compound & symmetry & case & functional & remark & result \\
\hline
TaRh$_2$Ni & #38 & - & r2SCAN-L & doubtful: the average over energy may be far from the value at the Fermi level itself, and can even change the other way & density of states N(E) averaged over approximately E$_F$ ± 0.4 eV 0.722 states/eV per atom \\
CSnPb$_2$ & #31 & - & DFT (r2SCAN) & - & density of states N(E) averaged over approximately E$_F$ ± 0.4 eV 0.400 states/eV per atom \\
Ti$_6$IrGe$_2$ & #189 & neutral Ti-site vacancy (13-fold site), 27-atom cell & hybrid DFT (HSE06) & - & density of states N(E) averaged over approximately E$_F$ ± 0.4 eV 0.737 states/eV per atom \\
Ti$_8$Fe$_2$ZnCd & #139 & - & vdW-DF-cx & - & density of states N(E) averaged over approximately E$_F$ ± 0.4 eV 0.833 states/eV per atom \\
Sr$_2$MgIr$_3$Sb$_4$ & #21 & substitutional Fe on the Ir site (4-fold site), 1 in 9 & DFT (PBEsol) & - & density of states N(E) averaged over approximately E$_F$ ± 0.4 eV 0.529 states/eV per atom; spin polarization near the Fermi level -15.78 %; net spin magnetization integrated over the cell 2.992 μB; maximum site-projected spin moment 2.794 μB \\
BaRh$_2$Si$_2$ & #14 & substitutional Co on the Rh site (site 2 of 2), 12.5% Co & DFT (PBEsol) & - & density of states N(E) averaged over approximately E$_F$ ± 0.4 eV 0.351 states/eV per atom \\
MoTe$_2$F & #166 & - & hybrid DFT (HSE06) & doubtful: the cell's symmetry or starting geometry may have kept it from a lower structure & density of states N(E) averaged over approximately E$_F$ ± 0.4 eV 0.412 states/eV per atom \\
La4Cu4As3P & Imm2 & at 6 GPa & mTASK & - & density of states N(E) averaged over approximately E$_F$ ± 0.4 eV 0.516 states/eV per atom \\